Within r²SCAN, orthorhombic AcMg4Ga2 [Cmmm] is found to have a shear modulus of 34 GPa and an E of 84 GPa.

monoclinic Sr8AgZn2 [C2/m] was studied in r²SCAN, where its calculated energy gap equals 0.00 eV.

monoclinic Ge2P2S6 [Pc] was studied in r²SCAN and r²SCAN+rVV10 (remark: signs depend on the cell's orientation), where its r21^ion equals -9.71 pm/V, its r11^ion equals -5.89 pm/V, its r62^ion equals -2.66 pm/V, its r33^ion equals -2.21 pm/V, its r23^ion equals 2.63 pm/V and its r51^ion equals -1.30 pm/V.

Within BEEF-vdW, tetragonal Ti4MnPd3 [P4/mmm] is found to have a DOS within ~0.2 eV of E_F of 1.130 states/eV per atom.